Simulation summary

Q: What does r2SCAN meta-GGA give for the (011) face of orthorhombic SnO(SO$_{4}$) (space group Pnma)?
A: The surface ionization energy is 9.4 eV.

Task: estimate the r2SCAN meta-GGA result for the (011) face of orthorhombic ZnSnAsP (space group I2$_{1}$2$_{1}$2$_{1}$) (terminated by a half layer of As, with Zn beneath, from the bulk band edges).
Answer: surface ionization energy 4.7 eV

Task: estimate the r2SCAN meta-GGA result for the (001) surface of MgHgS2 (space group P-4m2).
Answer: surface ionization energy 6.3 eV

Task: estimate the HSE06 hybrid DFT result for C₈H₁₀Cl₂MnN₄O₂ (010) (space group C2/c, no. 15) (terminated by 2 Cl, with 4 H (out of C₂H₄N₂), 2 H, 2 O (out of MnC₂H₂O₂), MnC₂H₂ (out of MnC₂H₂O₂), C₂N₂ (out of C₂H₄N₂) and 2 C beneath, from the bulk band edges).
Answer: surface ionization energy 7.0 eV

Q: What does r2SCAN+U give for the (112) face of monoclinic NaCr$_{3}$O$_{8}$ (space group C2/m) (O-terminated, with O beneath, from the bulk band edges)?
A: The surface ionization energy is 7.5 eV.

Task: estimate the HSE12 result for the (11-20) surface of Ga2Al2NP3 (space group P3m1) (7.3 Å film).
Answer: surface ionization energy 6.1 eV

Task: estimate the r2SCAN meta-GGA result for the (001) face of tetragonal thallium metaphosphate (space group P$\bar{4}$2$_{1}$c).
Answer: surface ionization energy 6.6 eV

Task: estimate the r2SCAN+rVV10 result for the (110) face of tetragonal Cd$_{4}$Te$_{2}$SeS (space group I$\bar{4}$2m) (Cd$_{2}$Te$_{2}$-terminated, with Cd$_{2}$SeS beneath, from the bulk band edges).
Answer: surface ionization energy 5.8 eV

Task: estimate the HSE06@PBE result for a sheet of HfSn$_{2}$S$_{6}$.
Answer: ionization potential 7.2 eV

Task: estimate the HSE06 hybrid DFT result for the (011) face of monoclinic strontium metaphosphate (space group P2$_{1}$/c) (O-terminated, with PO$_{2}$ beneath, from the bulk band edges).
Answer: surface ionization energy 9.1 eV

Q: What does r2SCAN meta-GGA give for the (310) face of orthorhombic AgZnGaS$_{3}$ (space group C222$_{1}$)?
A: The surface ionization energy is 6.1 eV.

Q: What does r2SCAN meta-GGA give for the (010) face of monoclinic BeSnAsP (space group Cc) (As-terminated, with Sn beneath, from the bulk band edges)?
A: The surface ionization energy is 5.1 eV.

Q: What does r2SCAN meta-GGA give for the (010) face of monoclinic Cs$_{2}$BaCd$_{2}$Te$_{4}$ (space group C2/m) (slab thickness = 4.7 Å)?
A: The surface ionization energy is 4.4 eV.

Task: estimate the r2SCAN+rVV10 result for the (101) face of triclinic Pb(AsF$_{6}$)F (space group P$\bar{1}$) (F-terminated, with Pb and F beneath, from the bulk band edges).
Answer: surface ionization energy 8.3 eV

Task: estimate the HSE06 hybrid DFT result for the (010) surface of Bi2CoO3(SO4) (space group Pbcm) (ending in half a plane of O over Co, from the bulk band edges).
Answer: surface ionization energy 7.4 eV

Task: estimate the r2SCAN meta-GGA result for the (110) surface of cerium ruthenium phosphide (CeRu₄P₁₂) (space group #204) (terminated by 2 P over Ru₂P₂, from the bulk band edges).
Answer: surface ionization energy 5.1 eV

Task: estimate the r2SCAN meta-GGA result for the (100) face of monoclinic SrVN$_{2}$ (space group P2$_{1}$/c) (Sr-terminated, with N beneath, from the bulk band edges).
Answer: surface ionization energy 2.1 eV

Q: What does HSE06 hybrid DFT give for the (20-1) surface of GeVTe6 (space group C2/m) (ending in Te over Te and Te, from the bulk band edges)?
A: The surface ionization energy is 4.8 eV.

Task: estimate the HSE06 hybrid DFT result for the (100) face of tetragonal Ba$_{2}$Gd$_{2}$O$_{5}$ (space group P4mm) (Ba$_{2}$O$_{2}$-terminated, with Gd$_{2}$O$_{3}$ beneath, from the bulk band edges).
Answer: surface ionization energy 4.4 eV

Task: estimate the PBE0@PBE result for a sheet of tin selenide (both in-plane lattice constants changed by +6%).
Answer: ionization potential 5.5 eV

Q: What does HSE06 hybrid DFT give for the (11$\bar{3}$) face of monoclinic Y$_{2}$AlCrO$_{6}$ (space group P2$_{1}$/c) (O-terminated, with 3 O beneath, from the bulk band edges)?
A: The surface ionization energy is 6.8 eV.

Q: What does r2SCAN+rVV10 give for the (010) face of monoclinic indium(III) telluride (space group Cc)?
A: The surface ionization energy is 5.2 eV.

Task: estimate the HSE06 hybrid DFT result for the (110) face of cubic Ba$_{2}$BiScO$_{6}$ (space group Fm$\bar{3}$m) (terminated by a half layer of O, with Ba$_{2}$BiScO$_{2}$ beneath, from the bulk band edges).
Answer: surface ionization energy 7.3 eV

Q: What does HSE06 hybrid DFT give for the (10-14) surface of ZnMnO3 (space group R-3) (ending in O over 2 O, from the bulk band edges)?
A: The surface ionization energy is 8.1 eV.